Simulation summary

1. Y4Mg (space group No. 139): DFT (r2SCAN) mean imaginary part of the interband dielectric function from 800 to 2500 nm 27
2. ZrNbSi (space group I4/mmm): DFT (r2SCAN) mean imaginary part of the interband dielectric function from 800 to 2500 nm 34
3. SrAg2GaSn (space group No. 44): DFT (r2SCAN) mean imaginary part of the interband dielectric function from 800 to 2500 nm 20
4. HfCoNiPt (space group No. 47): DFT (r2SCAN) mean imaginary part of the interband dielectric function from 800 to 2500 nm 22
5. Sc6PdP2S3 (space group No. 12): DFT (r2SCAN) mean imaginary part of the interband dielectric function from 800 to 2500 nm 26
6. Hf3NbSn2C2 (space group P3m1): DFT (r2SCAN) mean imaginary part of the interband dielectric function from 800 to 2500 nm 28
7. NiInZrTe3 (space group No. 11): r2SCAN+rVV10 mean imaginary part of the interband dielectric function from 800 to 2500 nm 14
8. ScCuSi (space group P-62m): DFT (r2SCAN) mean imaginary part of the interband dielectric function from 800 to 2500 nm 25
9. CaCo2N2 (space group No. 140): DFT (r2SCAN) mean imaginary part of the interband dielectric function from 800 to 2500 nm 20
10. Sc2Co2Sn (space group No. 71): DFT (r2SCAN) mean imaginary part of the interband dielectric function from 800 to 2500 nm 32
11. Sr3Pd2Au9 (space group Immm): DFT (r2SCAN) mean imaginary part of the interband dielectric function from 800 to 2500 nm 28
12. VMnSi4 (space group No. 12): DFT (r2SCAN) mean imaginary part of the interband dielectric function from 800 to 2500 nm 14